Simulation summary

r2SCAN+rVV10 with HSE06 band edges predicts that Mg-site Li in Mg3ZnTe4 in P-43m (remark: further charges may be stable) has a ZPL energy for electron capture by the 0 charge state of 2.26 eV, an E_rel (e⁻ capture at q = 0) of 0.40 eV, a ⟨ħω⟩ (e⁻ capture, initial q = 0) of 25 meV, a Huang–Rhys factor S (lower bound, electron capture, q = 0) of 16.0, a classical electron capture barrier for charge state 0 of 2.17 eV and a photoluminescence peak energy for radiative recombination of a conduction-band electron with the defect in charge state 0 of 1.86 eV.
r²SCAN gives AgBiW2O8 in I-4 a shear modulus of 27.8 GPa, a Young's modulus E of 75.5 GPa, a transverse contraction ratio of 0.36, a theoretical density of 8.34 g cm⁻³, a B of 89.5 GPa and an A_U of 0.70.
r²SCAN predicts that Ti2GeSi in P21/m has an average QTAIM atomic volume of Ti of 10.9 Å^3, an average QTAIM atomic volume of Ge of 20.4 Å^3 and an average QTAIM atomic volume of Si of 19.2 Å^3.
r2SCAN+rVV10 shifted to the HSE06 gap predicts that Rb2NiWS4 in Fddd has a calculated absorption edge offset above E_g of 0.51 eV, a photon energy at which the direct absorption coefficient reaches 10 μm⁻¹ of 2.23 eV, a direct optical absorption coefficient α at λ = 589 nm of 1.4 per μm and a maximum theoretical PV efficiency for a 0.5-micrometer-thick absorber (direct absorption only) of 15.0 %.
r²SCAN predicts that SrAgF4 in I4/mcm has a u_rms,∥c(Ag, 298 K) of 0.084 angstrom, a u_rms of Ag perpendicular to c at 298 K of 0.104 angstrom, a u_rms,∥c(Sr, 298 K) of 0.095 angstrom, a u_rms of Sr perpendicular to c at 298 K of 0.090 angstrom, a u_rms,∥c(F, 298 K) of 0.128 angstrom and a u_rms of F perpendicular to c at 298 K of 0.123 angstrom.
r²SCAN gives La3Cr2N6 in I4/mmm a magnetization M of 0.00 μ_B/atom.
r²SCAN predicts that Hf6CoTe2 in P-62m has an occupation n_5p per Te atom of 4.1 and a barycentre of the filled part of the Te 5p band referenced to the Fermi energy of -5.52 eV.
r²SCAN predicts that Ti3NbAl2(11-20) surface in P-3m1 has a surface energy of 2.13 J m-2.
PBEsol+DMFT at 600 K gives Ni2HfO4 in Fd-3m a percentage of magnetic-ion-derived states at the poorer edge of the DMFT gap E_g, reported as 0 if E_g is zero or set by a wide band of 0.00 %.
r2SCAN+rVV10 predicts that SrCoSi in P4/nmm has a DOS at E_F of 0.47 per eV per atom.
r2SCAN+U predicts that Ba3V4O13 in C2/c has a ΔE_f of -2.85 eV atom⁻¹.
r2SCAN+rVV10 predicts that C2H5Cl5GaP5 in P21/c has a ΔE_f of -0.52 eV atom⁻¹.
HSE gives Na2Pb3NpS6 in C2/m a calculated E_g of 2.08 eV.
r2SCAN+rVV10 gives Ba2FeSbSe5 in Pnma a volume per atom of 29.5 Å³/atom.
r2SCAN+rVV10 gives amorphous 59SnO2·41ZnO (remark: a learned potential made the glass) a density (d) of 6.374 g cm⁻³, an elastic modulus of 122.618 GPa, an average cation coordination number of 5.325, an average bond distance of 2.050 angstrom and a formation energy relative to the pure elements of -1.705 eV atom⁻¹.
r2SCAN+SOC gives β-indium monoselenide (remark: The undoped crystal's own electrons and holes change the coefficient by 10 μV/K or more up to 10¹⁸ per cm³ at 900 K, and the second set's often at heavier doping and lower temperature too. Those values hang on the gap, and on giving electrons and holes the same relaxation time. r2SCAN usually makes a gap too narrow. HSE06 gives these bands a gap of 1.18 eV) a S_undoped(600 K) with DOS scattering of -712 uV/K and a S_undoped(900 K) with DOS scattering of -484 uV/K.
HSE06+BSE predicts that PSF3 in Pmn21 (at 1 GPa) has an E_b (lowest direct exciton) of 2.294 eV, a lowest optically allowed excitonic transition energy of 4.022 eV and a n(589 nm) with excitonic effects of 1.637.
r2SCAN+rVV10 predicts that Ba4SiI4 in C2/m has a principal EFG component V_zz at the Si site of 0.69 ×10²¹ V/m² and a (V_xx − V_yy)/V_zz at the Si site of 0.43.
r²SCAN gives CdZnTe2 in P-4m2 a powder d_eff of 51.3 pm/V, a max. d_SHG (all polarizations parallel) of 70.0 pm/V and a Miller's delta of 0.170 pm/V.
r2SCAN+rVV10 predicts that BiCuOS (bismuth copper oxysulfide) in P4/nmm has a bulk elastic modulus of 101 GPa.
a search for surface states (r2SCAN+rVV10) predicts that Sr3AsCl3 in Pm-3m has a calculated energy gap at the crystal face of 1.69 eV.
r²SCAN gives Ag9Al2Sn in P4/mmm a volume per atom of 17.4 Å³/atom.
r2SCANh gives Ti9SiO20 in Cmmm a volume per atom of 10.0 Å³/atom.
GGA-PBEsol predicts that SrZnOS (strontium zinc oxysulfide) in P63mc has an elastic tensor component C13 of 47.97 GPa, an elastic tensor component C33 of 93.62 GPa, an elastic tensor component C44 of 33.61 GPa, a Hill-averaged Poisson ratio of 0.301, a polycrystalline longitudinal sound velocity of 5.045 km s⁻¹ and a transverse elastic wave velocity in the polycrystal of 2.694 km s⁻¹.